[r²SCAN+U+rVV10] Cl7Cu10O16Pb2Se4 in Cm, no. 8: unit-cell volume (78 atoms) = 1346 Å³
[r²SCAN+rVV10] Br6Cu2Sn in C2, no. 5: unit cell volume = 482.0 Å³, number of formula units Z = 2